Calculated properties

DFT (r2SCAN) predicts that TiTa3Ir4 [P4/mmm] has an E_hull of 10 meV/atom, an E_coh of 7.85 eV atom⁻¹, a DOS at E_F of 0.67 per eV per atom, a bare Sommerfeld coefficient of 12.64 mJ/(mol K²), a ρ of 18.12 g cm⁻³ and a formation energy per atom including spin-orbit coupling of -0.723 eV atom⁻¹.

DFT (r2SCAN) gives Ba8RhAg2Au [P2/m] an E_hull of 26 meV/atom, an E_coh of 2.86 eV atom⁻¹, a DOS at E_F of 0.67 per eV per atom, a bare Sommerfeld coefficient of 19.0 mJ/(mol K²), a ρ of 4.63 g cm⁻³ and a formation energy per atom including spin-orbit coupling of -0.284 eV atom⁻¹.

DFT (r2SCAN) gives Au5Sb [P4/mmm] an E_hull of 85 meV/atom, an E_coh of 3.21 eV atom⁻¹, a DOS at E_F of 0.25 per eV per atom, a bare Sommerfeld coefficient of 3.54 mJ/(mol K²), a ρ of 16.12 g cm⁻³ and a formation energy per atom including spin-orbit coupling of 0.078 eV atom⁻¹.

DFT (r2SCAN) gives NbRhPdPt [I-4m2] an E_hull of 32 meV/atom, an E_coh of 5.99 eV atom⁻¹, a DOS at E_F of 0.67 per eV per atom, a bare Sommerfeld coefficient of 6.32 mJ/(mol K²), a ρ of 13.62 g cm⁻³ and a formation energy per atom including spin-orbit coupling of -0.572 eV atom⁻¹.

DFT (r2SCAN) gives ScCoSn [Cmcm] an E_hull of 57 meV/atom, an E_coh of 4.42 eV atom⁻¹, a DOS at E_F of 0.58 per eV per atom, a bare Sommerfeld coefficient of 4.11 mJ/(mol K²), a ρ of 6.88 g cm⁻³ and a formation energy per atom including spin-orbit coupling of -0.417 eV atom⁻¹.

r²SCAN+rVV10 predicts that AuGa2Se4 [P-42m] has an E_hull of 96 meV/atom, an E_coh of 3.38 eV atom⁻¹, a DOS at E_F of 0.50 per eV per atom, a bare Sommerfeld coefficient of 8.19 mJ/(mol K²), a ρ of 6.32 g cm⁻³ and a formation energy per atom including spin-orbit coupling of -0.424 eV atom⁻¹.

DFT (r2SCAN) gives Pd8AuTe2 [C2/m] an E_hull of 9 meV/atom, an E_coh of 3.92 eV atom⁻¹, a DOS at E_F of 0.47 per eV per atom, a bare Sommerfeld coefficient of 12.1 mJ/(mol K²), a ρ of 11.65 g cm⁻³ and a formation energy per atom including spin-orbit coupling of -0.212 eV atom⁻¹.

r²SCAN+rVV10 gives Bi-2212 (Sr2CaBi2Cu2O8) [I4/mmm] an E_hull of 83 meV/atom, an E_coh of 4.70 eV atom⁻¹, a DOS at E_F of 0.11 per eV per atom, a bare Sommerfeld coefficient of 4.1 mJ/(mol K²), a ρ of 6.94 g cm⁻³ and a formation energy per atom including spin-orbit coupling of -1.846 eV atom⁻¹. When Sr2CaBi2Cu2O8 (I4/mmm) is measured, the density is 6.4 g/cm³ (2212).

r²SCAN+rVV10 predicts that AgTa4S8 [Pm] has an E_hull of 7 meV/atom, an E_coh of 5.83 eV atom⁻¹, a DOS at E_F of 0.37 per eV per atom, a bare Sommerfeld coefficient of 11.4 mJ/(mol K²), a ρ of 7.11 g cm⁻³ and a formation energy per atom including spin-orbit coupling of -1.119 eV atom⁻¹.

DFT (r2SCAN) predicts that Hf4CoNi3 [Pmm2] has an E_hull of 30 meV/atom, an E_coh of 5.96 eV atom⁻¹, a DOS at E_F of 0.67 per eV per atom, a bare Sommerfeld coefficient of 12.64 mJ/(mol K²), a ρ of 12.39 g cm⁻³ and a formation energy per atom including spin-orbit coupling of -0.458 eV atom⁻¹.

DFT (r2SCAN) gives Ba2Ag2In [Immm] an E_hull of 28 meV/atom, an E_coh of 2.82 eV atom⁻¹, a DOS at E_F of 0.73 per eV per atom, a bare Sommerfeld coefficient of 8.65 mJ/(mol K²) and a ρ of 6.36 g cm⁻³.

r²SCAN+rVV10 predicts that Nb2PdSe2S4 [C2/m] has an E_hull of 15 meV/atom, an E_coh of 4.88 eV atom⁻¹, a DOS at E_F of 0.16 per eV per atom, a bare Sommerfeld coefficient of 3.33 mJ/(mol K²) and a ρ of 5.26 g cm⁻³.

DFT (r2SCAN) gives Sr4PdPt2 [Cm] an E_hull of 44 meV/atom, an E_coh of 3.94 eV atom⁻¹, a DOS at E_F of 0.37 per eV per atom, a bare Sommerfeld coefficient of 6.16 mJ/(mol K²), a ρ of 6.62 g cm⁻³ and a formation energy per atom including spin-orbit coupling of -0.666 eV atom⁻¹.

DFT (r2SCAN) gives CaMoRuP2 [I-4m2] an E_hull of 113 meV/atom, an E_coh of 4.97 eV atom⁻¹, a DOS at E_F of 0.50 per eV per atom, a bare Sommerfeld coefficient of 5.95 mJ/(mol K²) and a ρ of 5.92 g cm⁻³.

r²SCAN+rVV10 gives CaHfSb [P4/nmm] an E_hull of 75 meV/atom, an E_coh of 4.70 eV atom⁻¹, a DOS at E_F of 0.29 per eV per atom, a bare Sommerfeld coefficient of 2.04 mJ/(mol K²), a ρ of 7.29 g cm⁻³ and a formation energy per atom including spin-orbit coupling of -0.801 eV atom⁻¹.

DFT (r2SCAN) predicts that La2CoPN [P21/m] has an E_hull of 140 meV/atom, an E_coh of 5.35 eV atom⁻¹, a DOS at E_F of 0.37 per eV per atom, a bare Sommerfeld coefficient of 4.35 mJ/(mol K²) and a ρ of 6.46 g cm⁻³.

r²SCAN+rVV10 predicts that Sr2PdBi3 [Pmm2] has an E_hull of 116 meV/atom, an E_coh of 3.34 eV atom⁻¹, a DOS at E_F of 0.29 per eV per atom, a bare Sommerfeld coefficient of 4.14 mJ/(mol K²), a ρ of 7.74 g cm⁻³ and a formation energy per atom including spin-orbit coupling of -0.672 eV atom⁻¹.

DFT (r2SCAN) gives PdAg2Au [I4/mmm] an E_hull of 0.0 meV/atom, an E_coh of 3.43 eV atom⁻¹, a DOS at E_F of 0.28 per eV per atom, a bare Sommerfeld coefficient of 2.68 mJ/(mol K²), a ρ of 12.94 g cm⁻³ and a formation energy per atom including spin-orbit coupling of -0.115 eV atom⁻¹.

DFT (r2SCAN) gives Mg3Ga4Al [Pmma] an E_hull of 86 meV/atom, an E_coh of 2.57 eV atom⁻¹, a DOS at E_F of 0.37 per eV per atom, a bare Sommerfeld coefficient of 6.96 mJ/(mol K²) and a ρ of 4.35 g cm⁻³.

DFT (r2SCAN) predicts that Sr2MgGa2 [C2/m] has an E_hull of 40 meV/atom, an E_coh of 2.59 eV atom⁻¹, a DOS at E_F of 0.73 per eV per atom, a bare Sommerfeld coefficient of 8.65 mJ/(mol K²) and a ρ of 3.92 g cm⁻³.

DFT (r2SCAN) gives Pd3S8 [R-3] an E_hull of 57 meV/atom, an E_coh of 3.49 eV atom⁻¹, a DOS at E_F of 0.39 per eV per atom, a bare Sommerfeld coefficient of 10.1 mJ/(mol K²) and a ρ of 4.74 g cm⁻³.

DFT (r2SCAN) predicts that TaAu4 [I4/mmm] has an E_hull of 0.0 meV/atom, an E_coh of 4.39 eV atom⁻¹, a DOS at E_F of 0.40 per eV per atom, a bare Sommerfeld coefficient of 4.70 mJ/(mol K²), a ρ of 18.42 g cm⁻³ and a formation energy per atom including spin-orbit coupling of -0.077 eV atom⁻¹.

DFT (r2SCAN) predicts that clathrate-II RbNa2Ge17 has an E_hull of 11 meV/atom, an E_coh of 3.50 eV atom⁻¹, a DOS at E_F of 0.33 per eV per atom, a bare Sommerfeld coefficient of 15.4 mJ/(mol K²) and a ρ of 4.84 g cm⁻³.

DFT (r2SCAN) gives HfTi2Ni2Pd2As4 [Pm] an E_hull of 16 meV/atom, an E_coh of 4.84 eV atom⁻¹, a DOS at E_F of 0.16 per eV per atom, a bare Sommerfeld coefficient of 4.3 mJ/(mol K²), a ρ of 8.57 g cm⁻³ and a formation energy per atom including spin-orbit coupling of -0.775 eV atom⁻¹.

DFT (r2SCAN) gives Ta3Ru3Pt2 [Pmmm] an E_hull of 29 meV/atom, an E_coh of 7.30 eV atom⁻¹, a DOS at E_F of 0.67 per eV per atom, a bare Sommerfeld coefficient of 12.64 mJ/(mol K²), a ρ of 16.66 g cm⁻³ and a formation energy per atom including spin-orbit coupling of -0.537 eV atom⁻¹.

DFT (r2SCAN) gives HfTiMoCu [F-43m] an E_hull of 71 meV/atom, an E_coh of 5.22 eV atom⁻¹, a DOS at E_F of 0.73 per eV per atom, a bare Sommerfeld coefficient of 6.88 mJ/(mol K²), a ρ of 9.91 g cm⁻³ and a formation energy per atom including spin-orbit coupling of -0.082 eV atom⁻¹.

DFT (r2SCAN) gives MnPt3Zn2 [P4/mmm] an E_hull of 2 meV/atom, an E_coh of 4.54 eV atom⁻¹, a DOS at E_F of 0.23 per eV per atom, a bare Sommerfeld coefficient of 3.30 mJ/(mol K²), a ρ of 14.88 g cm⁻³ and a formation energy per atom including spin-orbit coupling of -0.644 eV atom⁻¹.

DFT (r2SCAN) predicts that Eu3Pd2Sn2 [Pbcm] has an E_hull of 0.0 meV/atom, an E_coh of 3.89 eV atom⁻¹, a DOS at E_F of 0.76 per eV per atom, a bare Sommerfeld coefficient of 12.60 mJ/(mol K²), a ρ of 8.20 g cm⁻³ and a formation energy per atom including spin-orbit coupling of -0.854 eV atom⁻¹.

DFT (r2SCAN) gives Ti2Rh2Au [P4/mbm] an E_hull of 57 meV/atom, an E_coh of 5.41 eV atom⁻¹, a DOS at E_F of 0.66 per eV per atom, a bare Sommerfeld coefficient of 7.75 mJ/(mol K²), a ρ of 10.64 g cm⁻³ and a formation energy per atom including spin-orbit coupling of -0.686 eV atom⁻¹.

DFT (r2SCAN) predicts that Y2Zn5Ge [Cmcm] has an E_hull of 0.0 meV/atom, an E_coh of 2.97 eV atom⁻¹, a DOS at E_F of 0.34 per eV per atom, a bare Sommerfeld coefficient of 6.40 mJ/(mol K²) and a ρ of 6.55 g cm⁻³.

r²SCAN+rVV10 gives As2Te5 [C2/m] an E_hull of 46 meV/atom, an E_coh of 2.62 eV atom⁻¹, a DOS at E_F of 0.04 per eV per atom, a bare Sommerfeld coefficient of 0.70 mJ/(mol K²), a ρ of 6.00 g cm⁻³ and a formation energy per atom including spin-orbit coupling of 0.041 eV atom⁻¹.

DFT (r2SCAN) predicts that Y6Mg3Zn [P21/m] has an E_hull of 54 meV/atom, an E_coh of 3.23 eV atom⁻¹, a DOS at E_F of 0.94 per eV per atom, a bare Sommerfeld coefficient of 22.3 mJ/(mol K²) and a ρ of 4.01 g cm⁻³.